According to vdW-DF3-opt2, BiI3PbTe in P3m1 has a unit cell volume of 238.3 Å³ and a number of atoms in the cell of 6.
According to EAM (force field), Co2NiPd6 in Fmmm has a unit cell volume (36 atoms) of 493.3 Å³ and a volume per atom of 13.70 Å³.